Computed values

compound  symmetry  functional  result
europium zinc arsenide EuZnAs  P213, no. 198  PBE+U  unit cell volume (Z = 4) 308.4 Å³
H3SBr  R3m, no. 160  rev-vdW-DF2  unit-cell volume (hexagonal axes) 227.6 Å³; number of formula units Z 3